Ga2Pr (space group P6/mmm) was studied in DFT-r2SCAN, where its per-atom electron population of the occupied Pr(5d) states equals 2.0, its Pr 5d-band center vs. E_F (occupied states) equals -1.74 eV, its per-atom electron population of the occupied Ga(4s) states equals 1.0, its Ga 4s-band center vs. E_F (occupied states) equals -6.83 eV, its per-atom electron population of the occupied Ga(4p) states equals 2.3 and its Ga 4p-band center vs. E_F (occupied states) equals -2.40 eV.
CoAgF3 (space group R-3c) was studied in r2SCAN+U, where its density ρ equals 5.92 g/cm3.
a-Ge0.25Sb0.4Te0.35 was studied in r2SCAN+rVV10 (remark: a learned potential made the glass), where its density ρ equals 5.81 g/cm3.
Within DFT-r2SCAN, WIrCsO6 (space group Imma) is found to have a nearest-neighbour bond length d(W–O) of 1.89 Å, a nearest-neighbour bond length d(Ir–O) of 1.92 Å and a nearest-neighbour bond length d(Cs–O) of 3.13 Å.
Within DFT-r2SCAN, Pd2Mn (space group Pnma) is found to have a shear modulus of 61 GPa and a Young's modulus of 161 GPa.
Within DFT-r2SCAN, Al5PdRu4 (space group P4/mmm) is found to have a Ru 4d partial density of states at the Fermi level per eV per Ru atom of 1.21, a Pd 4d partial density of states at the Fermi level per eV per Pd atom of 0.17 and an Al 3p partial density of states at the Fermi level per eV per Al atom of 0.16.
Cmcm HfSi2(010) on Cmcm YSi(001), fit 3 was studied in r2SCAN+rVV10, where its work of separation per unit area equals 2.26 J/m^2, its shortest film–substrate distance equals 2.40 Å and its contact potential difference V_CPD equals 1.83 eV.
Pt2RhMg6 (space group P-3m1) was studied in DFT-r2SCAN, where its per-atom electron population of the occupied Rh(4d) states equals 9.0, its Rh 4d-band center vs. E_F (occupied states) equals -2.15 eV, its per-atom electron population of the occupied Pt(5d) states equals 9.4 and its Pt 5d-band center vs. E_F (occupied states) equals -3.55 eV.
SrSbS2F (space group P4/nmm) was studied in r2SCAN+rVV10, where its V_zz at the Sr nucleus equals 2.62 ×10²¹ V/m², its EFG asymmetry (Sr) equals 0.00, its magnitude of the Sr quadrupole coupling constant equals 19.3 MHz, its highest zero-field quadrupole resonance frequency of the Sr nuclei equals 3.22 MHz, its V_zz at the Sb nucleus equals -26.0 ×10²¹ V/m² and its EFG asymmetry (Sb) equals 0.00.
Within DFT-HSE06, Ga3AlCr (space group R-3m) (remark: doubtful: the cell and its end members may not have kept one structure) is found to have a ΔE_mix vs. Im-3m CrGa4 and Im-3m CrAl4 of -7.476 meV atom⁻¹.
Gd2Zn17 (space group R-3m) was studied in DFT-r2SCAN, where its largest sphere-integrated spin magnetic moment equals 7.14 μ_B.
Y2Zr4Zn3N3 (space group C2/c) was studied in DFT-r2SCAN, where its E_f equals -1.13 eV per atom.
ScCrO3 (space group Pnma) (at 300 K) was studied in r2SCAN+U, where its lattice thermal conductivity along the a axis equals 6.7 W/m·K, its κ_L along b equals 5.7 W/m·K and its κ_lat (c axis) equals 5.4 W/m·K.
RbPtF6 (space group P-1) was studied in DFT-r2SCAN, where its V_zz at the Rb nucleus equals -2.24 ×10²¹ V/m², its EFG asymmetry (Rb) equals 0.75, its magnitude of the Rb quadrupole coupling constant equals 7.24 MHz and its highest zero-field quadrupole resonance frequency of the Rb nuclei equals 3.95 MHz.
Within DFT-r2SCAN, AlNiSm3S7 (space group P63) (at 600 kelvin) is found to have a cubic anharmonic force as a percentage of the harmonic force at classical thermal displacements of 25, a percentage contribution of four-phonon processes to the scattering of heat-carrying phonons of 8 and an off-diagonal contribution to lattice thermal conductivity in percent of 25.
CuBaF5 (space group Immm) was studied in DFT-r2SCAN, where its elastic tensor component C11 equals 87.0 GPa, its elastic tensor component C12 equals 39.3 GPa, its elastic tensor component C13 equals 28.3 GPa, its elastic tensor component C22 equals 144 GPa, its elastic tensor component C23 equals 23.5 GPa and its elastic tensor component C33 equals 82.9 GPa.